{"formula": "IrB", "sg": "P6₃/mmc", "xc": "PBEsol", "cell volume (4 atoms) [Å³]": 41.39, "volume per atom [Å³]": 10.35}
{"formula": "TlGeN₂", "sg": "P6₃/mmc", "xc": "PBEsol", "volume of the unit cell [Å³]": 131.0, "number of formula units Z": 2, "volume per atom [Å³]": 16.38}
{"formula": "NaSr₂AcTe₃Se", "sg": "Pm", "xc": "PBEsol", "volume of the unit cell (8 atoms) [Å³]": 272.9}
{"formula": "Cu₂Ag", "sg": "P6₃/mmc", "xc": "PET-OMAD-S (machine-learned potential)", "cell volume [Å³]": 80.63, "number of atoms in the cell": 6}
{"formula": "PtAuAg2Zn4", "sg": "Pmmm", "xc": "PBE", "unit cell volume (8 atoms) [Å³]": 125.9}
{"formula": "SiSn", "sg": "Cm", "xc": "GFN1-xTB (tight binding)", "unit cell volume (16 atoms) [Å³]": 431.8, "volume per atom [Å³]": 26.99}
{"formula": "BiCu₂Sn₄", "sg": "R3̄m", "xc": "r2SCAN", "unit cell volume (hexagonal axes) [Å³]": 504.3, "number of formula units Z": 3}
{"formula": "K₅H₄I", "sg": "Immm", "xc": "PBEsol", "cell volume [Å³]": 553.6, "number of formula units Z": 2, "volume per atom [Å³]": 27.68}
{"formula": "spinel Mg₂GeO₄", "xc": "WC", "unit cell volume [Å³]": 565.6, "number of atoms in the cell": 56}
{"formula": "Mg₄NiTl", "sg": "I422", "xc": "r²SCAN+rVV10", "unit-cell volume (Z = 2) [Å³]": 239.1}
{"formula": "InSbS₄", "sg": "P2/m", "xc": "r²SCAN+D3(BJ)", "unit cell volume [Å³]": 137.7, "number of formula units Z": 1}
{"formula": "Hf₃NbAl₂", "sg": "C2/m", "xc": "HSE06", "unit cell volume (Z = 2) [Å³]": 231.2}